formula  space group  method  unit cell volume (10 atoms) [Å³]
orthorhombic K₂PtTe₂  Immm  DFT (PBE)  336.8